First-principles data

Zn2AuGaTe4 (zinc gold gallium telluride) (I-42m) by r²SCAN+rVV10 => cell volume 461.4 Å³, number of formula units Z 2
BaSrCuSi3 (Fmmm) by r2SCAN => conventional cell volume (Z = 8) 1152 Å³